Simulation summary

compound  space group  system  theory  result
tetragonal TaMoSb  P4/nmm, tetragonal  -  r2SCAN+rVV10  volume-normalised absorption cross-section of a small spherical particle in water over 400–700 nm 10 μm²/μm³; volume-normalised absorption cross-section of a small spherical particle in water over 700–1350 nm 3.7 μm²/μm³
monoclinic Cs2KInI4  P2/m, monoclinic  -  r2SCAN+rVV10 shifted to the HSE06 gap  index of refraction at 589 nm almost perpendicular to the ab-plane 1.95; RI at 589 nm (along b) 1.97; n (λ = 589 nm, E at 3° to a) 1.97
monoclinic glycine sodium nitrate (Na(C2H5O2N)(NO3))  Cc, monoclinic  -  r2SCAN  dominant Raman mode frequency 3065 cm^-1; percent area of the most intense Raman band 12; absolute Raman efficiency of the dominant peak 56 ×10⁻⁹ per cm per sr; combined scattering efficiency of all Raman-active modes 480 ×10⁻⁹ per cm per sr; mean optical dielectric constant 2.27
orthorhombic NaTa3O8  Ibam, orthorhombic  O(i)  r2SCAN with HSE06 band edges  number of unpaired electrons (q = +3) 1; number of unpaired electrons (q = +2) 0.00; number of unpaired electrons (q = 0) 0.00; number of unpaired electrons (q = -2) 0.00